First-principles data

Compound, Space group, System, Functional, Result, experiment
Pt2CuAl, "P3m1, No. 156", -, GGA-PBE, density of electronic states g(E) within roughly 0.2 eV on either side of the Fermi level 0.394 states/eV per atom; ⟨v_F⟩ 5.933 10⁵ m/s, -
tetragonal perovskite BaTiO3, -, +2% (001) biaxial strain, HSE06 hybrid DFT, calculated E_g 3.15 eV, unstrained BaTiO3 (P4mm): band gap 3.3 eV
NaIO4, P2/c, -, r2SCAN meta-GGA, volumetric mass density 4.52 g/cm^3; decomposition energy (negative if stable) 109 meV atom⁻¹; cohesive energy per atom 2.97 eV/atom, "NaIO4 (H0_4, tetragonal, I41/a): density 4.174 g/cm³"
ThNiPb, "F-43m, No. 216", -, r2SCAN meta-GGA, calculated smallest valence-to-conduction band separation at the same k-point 0.58 eV, -
Sc2TiVC4, "Pmmn, No. 59", -, r2SCAN meta-GGA, total magnetic moment per atom 0.00 Bohr magnetons per atom, -
Li2CuSi2, I41/amd, -, r2SCAN meta-GGA, volumetric mass density 3.23 g/cm^3; decomposition energy (negative if stable) -2 meV atom⁻¹; cohesive energy per atom 3.50 eV/atom; DOS at E_F 0.21 per eV per atom, -
PbSnSe2Te, "R3m, No. 160", "2D sheet, layer count 3", rVV10, energy of cleavage 0.55 J m⁻², -
carobbiite (KF), -, -, HSE06@PBE, calculated E_g 8.41 eV, "band gap 11.0 eV (rock-salt, approximate)"
RuZn3, "P63/mmc, No. 194", -, linear response in r²SCAN, e-ph coupling parameter λ from the r²SCAN meta-GGA 0.46, -
YBiAl2O6, R32, on the lattice of LaBiAl2O6, GGA-PBE, calculated E_g 2.55 eV, -
K4Ni3F12, "P4/mmm, No. 123", -, r²SCAN+U, maximum magnetic moment on an individual atom 1.71 μB; volume magnetization μ_0M 0.00 T; FM stabilisation energy against the most favourable competing order -44 meV per magnetic atom, -
TiNbMoC2, "R3m, No. 160", -, GGA-PBEsol, "elastic constant C33 444.0 GPa; elastic constant C44 105.2 GPa; ħω_p (directional average) 4.113 eV; bare in-plane plasma frequency ω_p,ab 4.121 eV; c-axis Drude plasma frequency 4.095 eV; direction-averaged resistivity scaling figure of merit (ρ_0λ) 14.66 10⁻¹⁶ Ω m²", -
BaAuSb, P63/mmc, -, PET-OMAD-S (machine-learned potential), "elastic constant C44 23.43 GPa; Voigt-Reuss-Hill Poisson ratio ν_VRH 0.263; aggregate compressional wave velocity V_P 3.189 km s⁻¹; speed of sound (shear waves, polycrystal) 1.808 km s⁻¹; elastic Debye temperature θ_D 192.4 K", -
ThTiPO, "P4/nmm, No. 129", -, r²SCAN+rVV10, average volume per atom 17.0 Å3/atom, -
GeSiC2, "P-4m2, No. 115", -2% (100) biaxial strain, HSE06@PBE, calculated E_g 2.29 eV, -
Hg3Zn2Te5, "Imm2, No. 44", -, HSE06 hybrid DFT, calculated smallest valence-to-conduction band separation at the same k-point 0.73 eV, -